Simulation summary

At the the study of a defect in HSE06 (with r2SCAN+rVV10's lattice and size correction) level, substitutional Nb on the Te site (Nb_Te) in XeTe2O2F10 (space group P21/c) shows an acceptor transition level of the defect above the valence band maximum (HSE06) of 2.06 eV and a deepest defect transition level measured from the nearer of the VBM and CBM (HSE06) of 2.06 eV.
According to the study of a defect in HSE06 (with r2SCAN+rVV10's lattice and size correction), a vacant S site (Va_S) in WMoS4 (space group Pmma) has an acceptor transition level of the defect above the valence band maximum (HSE06) of 0.85 eV and a deepest defect transition level measured from the nearer of the VBM and CBM (HSE06) of 0.63 eV.
At the the study of a defect in HSE06 (in r2SCAN's lattice) level, substitutional Rh on the Cd site (Rh_Cd) in CdAlSbSe (space group R3m) shows an acceptor transition level of the defect above the valence band maximum (HSE06) of 0.90 eV and a deepest defect transition level measured from the nearer of the VBM and CBM (HSE06) of 0.38 eV.
At the the study of a defect in HSE06 (on r2SCAN's structures) level, P on Ge's site in pyrochlore Y2Ge2O7 (space group Fd-3m) shows an acceptor transition level of the defect above the valence band maximum (HSE06) of 4.80 eV, a deepest defect transition level measured from the nearer of the VBM and CBM (HSE06) of 0.40 eV and an E_C − E_D for P (HSE06) of 0.40 eV.
At the a hydrogen-like model (on r2SCAN+rVV10's band mass) level, a vacant Sb site (Va_Sb) in Bi3SbTe6 (space group P21/m) (remark: a hydrogen-like estimate) shows an acceptor transition level of the defect above the valence band maximum (HSE06) of 0.00 eV.